{"formula": "CdCl2-type cadmium dibromide", "sg": "R-3m", "case": "ε_[11-20] = +4.5%, uniaxial", "xc": "PBE+D3(BJ)", "min. optical phonon freq. at Γ (imag. as negative) [cm^-1]": 73.50, "direction-averaged lattice contribution to the thermal conductivity at 300 K [W/m-K]": 1.294, "phonon thermal conductivity κ_ph in the plane normal to c at 300 K [W/m-K]": 1.664, "orientation-averaged phonon thermal conductivity at 300 K for isotopically pure material [W/m-K]": 1.297}
{"formula": "marcasite-type osmium diphosphide", "xc": "r2SCAN", "hole effective mass (harmonic mean over directions) [m_0]": 1.038}
{"formula": "rhombohedral RbBr2Cl", "sg": "R3m", "xc": "an independent-particle absorption spectrum (r²SCAN+rVV10, shifted to HSE06's gap)", "Δn(589 nm)": 1.106, "calculated energy of the absorption threshold above the fundamental gap [eV]": 0.31}
{"formula": "tetragonal NiOsAl2", "sg": "P4/mmm", "xc": "LDA", "remark": "doubtful: the cell and its end members may not have kept one structure", "mixing energy relative to OsAl and NiAl in the Pm-3m structure [meV per atom]": -41.18}